DFT results

Q: What does DFT (LDA) give for LaFe2Ga2 (space group I4/mmm)?
A: The density of states within about 0.2 eV of the Fermi level is 0.846 states/eV per atom, the spin polarisation near the Fermi level is -21.83 % and the largest spin moment on one atom is 1.951 μB.

Task: estimate the vdW-DF-cx result for Cu2GeSTe2 (space group Imm2).
Answer: density of states within about 0.2 eV of the Fermi level 0.271 states/eV per atom

Task: estimate the TASK result for KAlHfTiO6 (space group F-43m).
Answer: density of states within about 0.2 eV of the Fermi level 0.259 states/eV per atom

Q: What does DFT (LDA) give for Fe2Ni2Ga (space group R-3m) (on the lattice of Fe2Ni2Al)?
A: The density of states within about 0.2 eV of the Fermi level is 0.995 states/eV per atom, the spin polarisation near the Fermi level is -60.98 % and the largest spin moment on one atom is 2.659 μB.

Task: estimate the MN15-L result for La2Sc3P4As (space group Imm2) (+2.4% biaxial strain in the (010) plane, other dimensions held).
Answer: density of states within about 0.2 eV of the Fermi level 0.065 states/eV per atom

Task: estimate the DFT-HSE06 result for ScPt2In (space group Cmcm).
Answer: density of states within about 0.2 eV of the Fermi level 0.406 states/eV per atom

Q: What does PBEsol+D3(BJ) give for SrCuAsF (space group P4/nmm) (+1.12% shear strain between [100] and [001])?
A: The density of states within about 0.2 eV of the Fermi level is 0.379 states/eV per atom.

Task: estimate the DFT (LDA) result for In2AgP (space group Cmcm).
Answer: density of states within about 0.2 eV of the Fermi level 0.421 states/eV per atom

Q: What does WC give for VPt7 (space group Fm-3m)?
A: The density of states within about 0.2 eV of the Fermi level is 1.464 states/eV per atom, the spin polarisation near the Fermi level is 27.47 % and the largest spin moment on one atom is 1.380 μB.

Task: estimate the DFT-PBEsol result for VIrSb (space group F-43m) (at 2.5 GPa).
Answer: density of states within about 0.2 eV of the Fermi level 0.743 states/eV per atom, mean Fermi velocity 2.122 10⁵ m/s, spin polarisation near the Fermi level 97.44 % and largest spin moment on one atom 1.058 μB

Task: estimate the DFT (LDA) result for the (001) surface of Hf4S (space group P2/c) (8.6 Å film).
Answer: density of states within about 0.2 eV of the Fermi level 1.214 states/eV per atom

Q: What does r2SCAN+rVV10 give for GeSi3C3Sn (space group Pmm2)?
A: The density of states within about 0.2 eV of the Fermi level is 0.159 states/eV per atom.

Q: What does DFT-PBEsol give for SnSe (space group Pm-3m) (on the lattice of SnTe)?
A: The density of states within about 0.2 eV of the Fermi level is 0.533 states/eV per atom and the mean Fermi velocity is 5.406 10⁵ m/s.

Task: estimate the DFT-PBEsol result for TaWRuNi5 (space group Amm2).
Answer: density of states within about 0.2 eV of the Fermi level 0.675 states/eV per atom

Task: estimate the r2SCAN+rVV10 result for SrCu3Zn2 (space group P6/mmm) (on the lattice of SrRh3Zn2).
Answer: density of states within about 0.2 eV of the Fermi level 0.332 states/eV per atom

Q: What does LDA (VWN) give for Hf4BN (space group Cmmm)?
A: The density of states within about 0.2 eV of the Fermi level is 0.605 states/eV per atom.

Q: What does DFT-r2SCAN give for In4NPSb2 (space group R3m) (+3% biaxial strain in the (0001) plane)?
A: The density of states within about 0.2 eV of the Fermi level is 0.119 states/eV per atom, the energy relative to the unstrained cell is 13.81 meV/atom and the mean in-plane stress, positive in tension is 2.664 GPa.

Task: estimate the DFT-PBEsol result for W2CuCS2 (space group P3m1) (on the lattice of Nb2CuCS2).
Answer: density of states within about 0.2 eV of the Fermi level 0.371 states/eV per atom, Drude plasma energy (mean over directions) 3.332 eV, Drude plasma energy (in the basal plane) 3.958 eV, Drude plasma energy (along c) 1.405 eV, resistivity times mean free path, ρλ (mean over directions) 19.90 10⁻¹⁶ Ω m² and resistivity times mean free path, ρλ (in the basal plane) 14.23 10⁻¹⁶ Ω m²

Q: What does r2SCAN+rVV10 give for orthorhombic perovskite CaRuO3 (001) (5.3 Å film)?
A: The density of states within about 0.2 eV of the Fermi level is 0.260 states/eV per atom and the spin polarisation near the Fermi level is -99.97 %.

Task: estimate the GAM result for Li3Ge (space group Fm-3m).
Answer: density of states within about 0.2 eV of the Fermi level 0.319 states/eV per atom and mean Fermi velocity 8.150 10⁵ m/s

Q: What does LDA+SOC give for CNb2 (space group P-3m1) (on the lattice of CV2)?
A: The density of states within about 0.2 eV of the Fermi level is 0.514 states/eV per atom and the mean Fermi velocity is 5.016 10⁵ m/s.

Q: What does rMS-RPBEl give for Mo2Si (space group I4/mcm)?
A: The density of states within about 0.2 eV of the Fermi level is 0.742 states/eV per atom.

Task: estimate the DFT-r2SCAN result for YNbP2 (space group R-3m).
Answer: density of states within about 0.2 eV of the Fermi level 0.365 states/eV per atom, mean Fermi velocity 4.603 10⁵ m/s, Drude plasma energy (mean over directions) 3.503 eV, Drude plasma energy (in the basal plane) 3.720 eV, Drude plasma energy (along c) 3.022 eV and resistivity times mean free path, ρλ (mean over directions) 19.97 10⁻¹⁶ Ω m²

Task: estimate the LAK result for AgCuSb (space group F-43m).
Answer: density of states within about 0.2 eV of the Fermi level 0.370 states/eV per atom and mean Fermi velocity 9.325 10⁵ m/s

Q: What does DFT-PBEsol give for Mo5Ru3 (space group Cmmm) (on the lattice of Ta5Ru3)?
A: The density of states within about 0.2 eV of the Fermi level is 1.038 states/eV per atom.

Q: What does DFT-PBEsol give for HgSnSTe (space group P4/mmm) (on the lattice of PbSnSTe)?
A: The density of states within about 0.2 eV of the Fermi level is 0.311 states/eV per atom and the mean Fermi velocity is 7.186 10⁵ m/s.

Task: estimate the SCAN result for AgSn (space group Pmma) (on the lattice of AgAl).
Answer: density of states within about 0.2 eV of the Fermi level 0.316 states/eV per atom and mean Fermi velocity 10.71 10⁵ m/s

Q: What does vdW-DF3-opt1 give for Mg2Pt4B (space group Cmmm) (at 12 GPa)?
A: The density of states within about 0.2 eV of the Fermi level is 0.285 states/eV per atom.

Q: What does DFT (LDA) give for NbVN2 (space group P3m1) (on the lattice of NbAlN2)?
A: The density of states within about 0.2 eV of the Fermi level is 0.664 states/eV per atom and the mean Fermi velocity is 2.725 10⁵ m/s.

Task: estimate the r2SCAN+rVV10 result for Pt7Ni2 (space group P-31m) (at 2.5 GPa).
Answer: density of states within about 0.2 eV of the Fermi level 0.874 states/eV per atom, spin polarisation near the Fermi level -28.59 % and largest spin moment on one atom 1.206 μB

Task: estimate the DFT-HSE06 result for TiIr (space group P4/mmm).
Answer: density of states within about 0.2 eV of the Fermi level 0.590 states/eV per atom and mean Fermi velocity 5.693 10⁵ m/s

Task: estimate the HISS result for HfNiAl5 (space group P4/mmm).
Answer: density of states within about 0.2 eV of the Fermi level 0.213 states/eV per atom